Computed values

r²SCAN run on tetragonal BaCuCmO2(BO3) (P4bm, #100) finished: VB1–VB2 splitting in the spin channel of the VBM = 0.42 eV
r2SCAN+rVV10 run on orthorhombic CuGdPbSe3 (Cmcm, #63) finished: VB1–VB2 splitting in the spin channel of the VBM = 0.01 eV
r²SCAN run on hexagonal RbAmO5C (P63/mmc, #194) finished: VB1–VB2 splitting in the spin channel of the VBM = 0.90 eV
r2SCAN+rVV10 run on triclinic RhKH2Cl8 (P-1, #2) finished: VB1–VB2 splitting in the spin channel of the VBM = 0.02 eV
r2SCAN+rVV10 run on monoclinic NpYCs2Se4 (P2/m, #10) finished: VB1–VB2 splitting in the spin channel of the VBM = 0.16 eV
r2SCAN+rVV10 run on triclinic MnC12N4H8Se2Cl2 (P-1, #2) finished: VB1–VB2 splitting in the spin channel of the VBM = 0.06 eV
r2SCAN+U run on FeGa2GeO6 (C2/c) finished: VB1–VB2 splitting in the spin channel of the VBM = 0.18 eV
r2SCAN+U run on orthorhombic Mn2Na4O5 (Fddd, #70) finished: VB1–VB2 splitting in the spin channel of the VBM = 0.00 eV
r2SCAN+U+rVV10 run on rhombohedral Co2CeCsCl8 (R-3, #148) finished: VB1–VB2 splitting in the spin channel of the VBM = 1.56 eV, absolute energy difference between the majority- and minority-spin VBMs = 1.44 eV
r2SCAN+U run on monoclinic GaAu2NiO6 (C2/c, #15) finished: VB1–VB2 splitting in the spin channel of the VBM = 0.00 eV
r2SCAN+rVV10 run on monoclinic UAg2Cs2Se4 (C2/m, #12) finished: VB1–VB2 splitting in the spin channel of the VBM = 0.31 eV
r²SCAN run on trigonal RuNa3O5 (P3121, #152) finished: VB1–VB2 splitting in the spin channel of the VBM = 0.00 eV